| crystal | symmetry | method | result |
|---|---|---|---|
| Ti2FeRh2CuAl2 | P-4m2 | r²SCAN with spin–orbit coupling | magnetic anisotropy constant 0.13 MJ/m³; magnetic anisotropy energy 0.090 meV per magnetic atom |
| KCr5Se8 | C2/m | r²SCAN with spin–orbit coupling | magnetic anisotropy constant 0.025 MJ/m³; magnetic anisotropy energy 0.0095 meV per magnetic atom; spin magnetisation 0.57 T |
| Zr5Mn4Fe | P4/mmm | r²SCAN with spin–orbit coupling | magnetic anisotropy constant 0.84 MJ/m³; magnetic anisotropy energy 0.19 meV per magnetic atom; magnetic anisotropy field 2.9 T; magnetic hardness parameter 1.41; bound on the energy product 106 kJ/m³; spin magnetisation 0.73 T |
| TiVIn2 | P4/mmm | r²SCAN with spin–orbit coupling | magnetic anisotropy constant 0.28 MJ/m³; magnetic anisotropy energy 0.13 meV per magnetic atom |
| Fe4NiPd2Pt2 | C2/m | r²SCAN with spin–orbit coupling | magnetic anisotropy constant 0.70 MJ/m³; magnetic anisotropy field 1.2 T; magnetic hardness parameter 0.66; bound on the energy product 399 kJ/m³; spin magnetisation 1.42 T |
| W3Cr5 | Amm2 | r²SCAN with spin–orbit coupling | magnetic anisotropy constant 0.68 MJ/m³; magnetic anisotropy energy 0.095 meV per magnetic atom |
| LiTlMnCl6 | P312 | r²SCAN with spin–orbit coupling | magnetic anisotropy constant -0.060 MJ/m³; magnetic anisotropy energy -0.075 meV per magnetic atom |
| NbFeRhGa | F-43m | r²SCAN with spin–orbit coupling | magnetic anisotropy constant -0.49 MJ/m³; magnetic anisotropy energy -0.17 meV per magnetic atom |
| Co3Ga | Immm | r²SCAN with spin–orbit coupling | magnetic anisotropy constant 0.69 MJ/m³; magnetic anisotropy energy 0.066 meV per magnetic atom; magnetic hardness parameter 0.71; bound on the energy product 336 kJ/m³; spin magnetisation 1.30 T |
| Fe2RhPt | P4/mmm | r²SCAN with spin–orbit coupling | magnetic anisotropy constant -4.81 MJ/m³; magnetic anisotropy energy -0.81 meV per magnetic atom |
| Cr3CoIr4 | I4/mmm | r²SCAN with spin–orbit coupling | magnetic anisotropy constant -15.3 MJ/m³ |
| SrCoSi2 | R-3m | r²SCAN with spin–orbit coupling | magnetic anisotropy constant -0.32 MJ/m³; spin magnetisation 0.14 T |
| LiSr2CoN2 | P4_2/mnm | r²SCAN with spin–orbit coupling | magnetic anisotropy constant 0.31 MJ/m³; magnetic anisotropy energy 0.20 meV per magnetic atom; magnetic anisotropy field 3.5 T; magnetic hardness parameter 2.82; bound on the energy product 10 kJ/m³; spin magnetisation 0.22 T |
| Cs3MnO4 | Imm2 | r²SCAN with spin–orbit coupling | magnetic anisotropy constant 0.0061 MJ/m³; magnetic anisotropy energy 0.0072 meV per magnetic atom; spin magnetisation 0.12 T |
| VPd3 | Pmmn | r²SCAN with spin–orbit coupling | magnetic anisotropy constant 0.67 MJ/m³; magnetic anisotropy energy 0.24 meV per magnetic atom |
| Ba2LuRuO6 | Fm-3m | r²SCAN with spin–orbit coupling | magnetic anisotropy constant 0.12 MJ/m³; magnetic anisotropy energy 0.10 meV per magnetic atom |